Calculated properties

Calculations on a-Si37As6Se57 with DFT (r2SCAN) (remark: a learned potential made the glass) yield a static dielectric constant of 7.43.
Calculations on the (001) surface of BaMnO(BO3) (Pnma) (ending in O over B, 2 O, Ba and O, from the bulk band edges) with hybrid DFT (HSE06) yield a surface ionization energy of 5.65 eV.
Calculations on BiCu2InTe4 (C2/m, monoclinic) with r2SCAN+rVV10 yield a volume of 29.5 Å³/atom.
Calculations on Cu2OCl2 (Fddd) (at 300 K) with DFT (r2SCAN) yield a lattice thermal conductivity of 4.2 W/(m K), an isotopically pure lattice thermal conductivity of 4.2 W/(m K), a lattice thermal conductivity in 100 nm grains of 3.2 W/(m K), a lattice thermal diffusivity of 2.0 mm²/s, an isochoric heat capacity of 2.06 MJ/(m³ K) and a heat capacity weighted anharmonic linewidth percent of frequency of 2.0.
Calculations on InGa2F9 (P321, trigonal) with DFT (r2SCAN) yield a bulk modulus of 29 GPa.
With r2SCAN with HSE06 band edges, we obtain for the gallium self-interstitial in yttrium gallium garnet (Y3Ga5O12) a unpaired electrons (charge +3) of 0.00, a unpaired electrons (charge +2) of 1 and a unpaired electrons (charge +1) of 0.00.
Calculations on a (010) slab of TiCoAs (Pnma, orthorhombic) (3.7 Å slab) with DFT (PBEsol) yield a work function of 4.41 eV.
Calculations on Sr2RhN2 (I4/mmm, tetragonal) with DFT (r2SCAN) yield a site moments (Rh) of 0.43 μB and a site moments (N) of 0.11 μB.
Calculations on β-Li3TaO4 with DFT (r2SCAN) yield a formation energy of -2.76 eV/atom.
Calculations on ordered SbTe0.5S2.5 (Cmcm, orthorhombic) with r2SCAN+rVV10 shifted to the HSE06 gap yield a calculated onset above band gap of 0.25 eV, an onset of direct absorption at 10 per μm of 1.02 eV, a direct absorption at 589 nm of 26 per μm and an efficiency of an ideal solar cell 0.5 μm thick by direct absorption of 19.1 %.
Calculations on Rh2AgZn3 (Cmmm) with DFT (PBEsol) yield an elastic Debye temperature of 369.4 K.
Calculations on tetragonal LaOCl(001) on a cubic Li2S(111) substrate with r2SCAN+rVV10 with HSE06 band edges yield a valence offset (film less substrate) of -2.88 eV and a conduction offset (film less substrate) of -1.60 eV.
Calculations on ScMoFe4 (F-43m, cubic) with DFT (r2SCAN) yield an interband ε2 (0.5 eV) of 36, an interband ε2 (0.75 eV) of 25, an interband ε2 (1 eV) of 37, an interband ε2 (1.25 eV) of 45, an interband ε2 (1.5 eV) of 42 and an interband ε2 (2 eV) of 33.
With HISS, we obtain for Nb3Mo2WB6 (C2) a volume of 10.6 Å³/atom.
Calculations on Se (C2221) with r2SCAN+rVV10 yield a shear modulus of 6.3 GPa, a Young's modulus of 16.5 GPa, a Poisson ratio of 0.30, a density of 4.49 g/cm³, a hydrostatic bulk modulus of 13.7 GPa and a universal anisotropy index of 5.1. When Se (amorphous) is measured, the Young's modulus is 10 GPa and the Poisson's ratio is 0.323. When Se (hexagonal, P3121) is measured, the shear modulus is 9.2 GPa (300 K, Voigt-Reuss-Hill average of measured single-crystal constants). When Se (phase not stated) is measured, the density is 4.79 g/cm³ (one of several solid forms) and the bulk modulus is 9.1 GPa (measurement temperature between 1 and 300 K).
With DFT (r2SCAN), we obtain for V4Ru3Pt2 (C2/m, monoclinic) a states at the Fermi level of 0.74 per eV per atom.